DFT results

Q: What does r2SCAN+SOC give for holes in Ba2CaGa2P4 in C2/m (remark: The undoped crystal's own electrons and holes change the coefficient by 10 μV/K or more up to 10¹⁹ per cm³ at 600 K and up to 10²⁰ at 900 K, and the second set's often at heavier doping and lower temperature too. Those values, of which some even have their sign reversed, hang on the gap, and on giving electrons and holes the same relaxation time. r2SCAN usually makes a gap too narrow. HSE06 gives these bands a gap of 0.86 eV)?
A: The peak τ-scaled power factor σS²/τ at room temperature is 22 ×10¹⁰ W/(m K² s), the peak τ-scaled power factor σS²/τ at 600 K is 40 ×10¹⁰ W/(m K² s) and the peak τ-scaled power factor σS²/τ at 900 K is 52 ×10¹⁰ W/(m K² s).

Q: What does a dielectric-dependent hybrid+SOC give for the Ca0.5Sr0.5HfO3/SrHfO3 interface, strained to BaTiO3 (001) (remark: this method failed a lab check: barrier for electrons)?
A: The conduction-band edge of SrHfO3 above that of Ca0.5Sr0.5HfO3 is -0.148 eV.

Q: What does r2SCAN+rVV10 give for a cubic BaNbO3(100)/tetragonal TaMoN(001) junction?
A: The work of separation per unit area is 1.57 J/m², the shortest interatomic distance across the interface is 2.12 Å and the contact potential difference (CPD) is -0.31 eV.

Task: estimate the r²SCAN result for Ti2PdCuGa2 in No. 187.
Answer: reflectance (λ = 450 nm) 45 %, reflectance (λ = 550 nm) 53 %, reflectance (λ = 633 nm) 57 % and reflectance (λ = 650 nm) 58 %

Task: estimate the r2SCAN shifted to the HSE06 gap result for Cs3La2YO6 in No. 12.
Answer: index of refraction at 589 nm for light polarized perpendicular to the ab-plane 1.91, refractive index along the b axis at 589 nm 1.97 and n_a(589 nm) 1.97

Q: What does HSE06 give for the Ca2TeO5(11-2) surface in No. 15 (terminated by O over 2 O, from the bulk band edges)?
A: The surface EA is 3.51 eV.

Q: What does r²SCAN give for TiNb2AuN in No. 123?
A: The colour parameter L* is 80, the CIELAB a* is 0.00, the CIELAB yellow-blue coordinate b* is 1 and the chroma C* is 1.

Task: estimate the r²SCAN result for La2Pd2In in No. 127.
Answer: bare Drude plasma energy 3.46 eV, minimum Drude plasma frequency over polarization directions 3.33 eV, lowest plasmon energy ħω_pl 10.79 eV, plasmonic quality factor −ε_1/ε_2 at 633 nm 0.15, α_s (opaque sample) 43 % and visible light transmittance of a 10 nm film 34 %